formula & space group & theory & remark & result \\
\hline
NaPtAsS2 & P21 & rev-vdW-DF2 & - & magnetic moment 0.00 μB/formula unit \\
Mg2Ti2C & R-3m & DFT (r2SCAN) & - & net magnetic moment 0.00 μB/formula unit \\
MnNbO5 & P4/n & r2SCAN+rVV10 & - & magnetic moment 0.00 μB/formula unit \\
GeAs2Se5 & P21/c & r2SCAN+rVV10 & - & net magnetic moment 0.00 μB/formula unit \\
VWSSe3 & P3m1 & DFT (LDA) & another spin order may be lower & magnetic moment 0.56 μB/formula unit \\
Fe8(AsO4)(PO4)7 & P1 & r2SCAN+U & - & magnetic moment 0.00 μB/formula unit \\
CoNi2Cu & P4/mmm & DFT (LDA) & - & total spin moment 2.63 μB per formula unit \\
MgMnAs & P-62m & DFT (r2SCAN) & - & total spin moment 0.00 μB/formula unit \\
YAgSe2 & R3m & DFT (r2SCAN) & - & total spin moment per formula unit 0.00 μB \\
Na2MgMnO4 & P2/m & r2SCAN+U & - & magnetic moment 0.00 μB/formula unit \\
Co2Ni4In2BC & I4/mmm & optB86b-vdW & another spin order may be lower & net magnetic moment 1.26 μB/formula unit \\
TiTaMn4 & P63mc & DFT (PBEsol) & - & net magnetic moment 0.00 μB/formula unit \\
CuP2VSe6 & C2 & DFT (LDA) & another spin order may be lower & total spin moment per formula unit 2.01 μB \\
La2Co2SnSi & P4mm & DFT (PBEsol) & doubtful: it relaxed to a cell whose proportions differ from the given one's by over 8% & net moment 0.86 μB/formula unit \\
Ti3Ru2O10 & P42/mnm & r2SCAN+U & - & net magnetic moment 0.00 μB/formula unit \\
CaAg2(O2)Br2 & C2/m & r2SCAN+rVV10 & - & total spin moment 0.00 μB/formula unit \\
SrU2O6 & P3112 & DFT (r2SCAN) & the magnetic order is undecided & total magnetic moment per formula unit 2.00 μB \\
Sc2WO6 & P321 & hybrid DFT (HSE06) & - & magnetic moment per formula unit 0.00 μB \\
SrB2C6 & P6/mmm & DFT (r2SCAN) & - & net magnetic moment 0.00 μB per formula unit \\
Y2Co6Al3B & P-6m2 & PBEsol+SOC & doubtful; another spin order may be lower & magnetic moment 1.42 μB per formula unit \\
Cs3Pd(CN)3 & P-62m & DFT (r2SCAN) & - & net magnetic moment 0.00 μB/formula unit \\
In2IrO6 & P42/mnm & DFT (r2SCAN) & - & net magnetic moment 0.00 μB/formula unit \\
SiI4 & Pbcn & DFT (r2SCAN) & - & net magnetic moment per formula unit 0.00 μB \\
Co4Pt5Cu & P4/mmm & hybrid DFT (HSE06) & another spin order may be lower & total spin moment per formula unit 10.26 μB \\
LaGdSc2O6 & Pmn21 & DFT (PBE) & - & total magnetic moment per formula unit 7.0 μB \\
KLiTl2O4 & I-42m & DFT (r2SCAN) & - & total spin moment 0.00 μB/formula unit \\
ScRu2 & P63/mmc & DFT (r2SCAN) & - & magnetic moment 0.00 μB/formula unit \\
CsHf3B9 & P-3m1 & DFT (r2SCAN) & - & total spin moment 0.00 μB per formula unit \\
La2O2(C4O4) & C2/m & DFT (r2SCAN) & - & net moment per formula unit 0.00 μB \\
BaCoNiF6 & Cc & DFT (r2SCAN) & another spin order may be lower & magnetic moment 1.00 μB per formula unit \\
LuYFe4 & F-43m & DFT (r2SCAN) & - & total magnetic moment 7.47 μB per formula unit \\
MgSb2Te4 & R-3m & DFT (r2SCAN) & - & net moment per formula unit 0.00 μB \\